DFT results

r²SCAN predicts that Sc2CoAu (P4/mmm) has a CIELAB lightness L* of 73, a CIE 1976 a* coordinate of -2, a CIELAB yellow-blue coordinate b* of 3 and a C*ab of 4.
r²SCAN predicts that Li2PtAl (F-43m) has a CIELAB lightness L* of 90, a CIE 1976 a* coordinate of 1, a CIELAB yellow-blue coordinate b* of 7 and a C*ab of 7.
r²SCAN gives MgAg2Ga2 (C2/m) a CIELAB lightness L* of 90, a CIE 1976 a* coordinate of -1, a CIELAB yellow-blue coordinate b* of 2 and a C*ab of 2.
r²SCAN gives La2Ag2Al3 (C2/m) a CIELAB lightness L* of 81, a CIE 1976 a* coordinate of -1, a CIELAB yellow-blue coordinate b* of 1 and a C*ab of 1.
r²SCAN gives DyAgSb2 (P4/nmm) a CIELAB lightness L* of 73, a CIE 1976 a* coordinate of 2, a CIELAB yellow-blue coordinate b* of 0.00 and a C*ab of 2.
r²SCAN predicts that La2AgAu4Ge3 (P-4m2) has a CIELAB lightness L* of 79, a CIE 1976 a* coordinate of 0.00, a CIELAB yellow-blue coordinate b* of 4 and a C*ab of 4.
r²SCAN predicts that Sr3Au5 (Cmcm) has a CIELAB lightness L* of 74, a CIE 1976 a* coordinate of -6, a CIELAB yellow-blue coordinate b* of 3 and a C*ab of 6.
r²SCAN gives BaSrCa2Au4 (R-3m) a CIELAB lightness L* of 74, a CIE 1976 a* coordinate of 12, a CIELAB yellow-blue coordinate b* of 21 and a C*ab of 24.
r²SCAN gives Ca3Zn9Ga2 (Immm) a CIELAB lightness L* of 86, a CIE 1976 a* coordinate of -1, a CIELAB yellow-blue coordinate b* of 0.00 and a C*ab of 1.
r²SCAN gives Ti2Ni4Ga3 (C2/m) a CIELAB lightness L* of 76, a CIE 1976 a* coordinate of 0.00, a CIELAB yellow-blue coordinate b* of -2 and a C*ab of 2.
r²SCAN predicts that C11b FeAl2 has a CIELAB lightness L* of 78, a CIE 1976 a* coordinate of 1, a CIELAB yellow-blue coordinate b* of -1 and a C*ab of 2.
r²SCAN gives Pt2InGa3 (Pmc21) a CIELAB lightness L* of 81, a CIE 1976 a* coordinate of 1, a CIELAB yellow-blue coordinate b* of 3 and a C*ab of 3.
r²SCAN gives Ba2Pd2Sn (C2/c) a CIELAB lightness L* of 76, a CIE 1976 a* coordinate of -2, a CIELAB yellow-blue coordinate b* of 8 and a C*ab of 8.
r²SCAN gives Y2SiAs (Cmcm) a CIELAB lightness L* of 67, a CIE 1976 a* coordinate of -3, a CIELAB yellow-blue coordinate b* of -4 and a C*ab of 6.
r²SCAN predicts that SrLaAgSi3 (Fmmm) has a CIELAB lightness L* of 72, a CIE 1976 a* coordinate of -2, a CIELAB yellow-blue coordinate b* of 2 and a C*ab of 2.
r²SCAN predicts that SrCaNi8Sn4 (I422) has a CIELAB lightness L* of 69, a CIE 1976 a* coordinate of 2, a CIELAB yellow-blue coordinate b* of 3 and a C*ab of 3.
r²SCAN gives Pt2BiTe (P-6m2) a CIELAB lightness L* of 84, a CIE 1976 a* coordinate of 1, a CIELAB yellow-blue coordinate b* of 5 and a C*ab of 5.
r²SCAN predicts that ZrCu6Ga6 (Immm) has a CIELAB lightness L* of 79, a CIE 1976 a* coordinate of 2, a CIELAB yellow-blue coordinate b* of -2 and a C*ab of 3.
r²SCAN predicts that BaRhPt (Imma) has a CIELAB lightness L* of 78, a CIE 1976 a* coordinate of 1, a CIELAB yellow-blue coordinate b* of 9 and a C*ab of 9.
r²SCAN gives CeRuPO (P4/nmm) a CIELAB lightness L* of 68, a CIE 1976 a* coordinate of 4, a CIELAB yellow-blue coordinate b* of 4 and a C*ab of 6.
r²SCAN predicts that Zr6Rh5Ir (Immm) has a CIELAB lightness L* of 71, a CIE 1976 a* coordinate of 8, a CIELAB yellow-blue coordinate b* of 6 and a C*ab of 10.
r²SCAN gives BiAlAsO6 (P-31c) a CIELAB lightness L* of 50, a CIE 1976 a* coordinate of -8, a CIELAB yellow-blue coordinate b* of -9 and a C*ab of 12.
r²SCAN predicts that Sc3Ir5B2 (P4/mbm) has a CIELAB lightness L* of 77, a CIE 1976 a* coordinate of 1, a CIELAB yellow-blue coordinate b* of 7 and a C*ab of 8.
r²SCAN gives La6AuIn (I4/mmm) a CIELAB lightness L* of 87, a CIE 1976 a* coordinate of -2, a CIELAB yellow-blue coordinate b* of 3 and a C*ab of 4.
r²SCAN gives SrPdPtIn (R3m) a CIELAB lightness L* of 79, a CIE 1976 a* coordinate of -4, a CIELAB yellow-blue coordinate b* of 9 and a C*ab of 10.
r²SCAN gives La3MgAg2 (P4/mmm) a CIELAB lightness L* of 79, a CIE 1976 a* coordinate of -5, a CIELAB yellow-blue coordinate b* of 6 and a C*ab of 8.
r²SCAN predicts that YScPtGa (Amm2) has a CIELAB lightness L* of 78, a CIE 1976 a* coordinate of 0.00, a CIELAB yellow-blue coordinate b* of 13 and a C*ab of 13.
r²SCAN predicts that Cu6ZnGa2 (C2/m) has a CIELAB lightness L* of 84, a CIE 1976 a* coordinate of 1, a CIELAB yellow-blue coordinate b* of 5 and a C*ab of 6.
r²SCAN gives La2C2S (C2/c) a CIELAB lightness L* of 67, a CIE 1976 a* coordinate of 7, a CIELAB yellow-blue coordinate b* of 45 and a C*ab of 46.
r²SCAN predicts that Pt2NiAl (Fm-3m) has a CIELAB lightness L* of 71, a CIE 1976 a* coordinate of 0.00, a CIELAB yellow-blue coordinate b* of -8 and a C*ab of 8.
r²SCAN gives Ba2YZn6 (P6/mmm) a CIELAB lightness L* of 82, a CIE 1976 a* coordinate of 4, a CIELAB yellow-blue coordinate b* of 14 and a C*ab of 15.
r²SCAN predicts that YPd8Au2 (C2/m) has a CIELAB lightness L* of 82, a CIE 1976 a* coordinate of 0.00, a CIELAB yellow-blue coordinate b* of 3 and a C*ab of 3.